Simulation summary

Calculations on the 193Ir Mössbauer spectrum of Ir₅Mg₂GeB₂ in P4/mbm with r2SCAN meta-GGA yield an average isomer shift relative to Ir metal of -0.59 mm/s.